Pd8Al [I4/mmm] by optPBE-vdW -> unit cell volume 274.4 Å³, number of atoms in the cell 18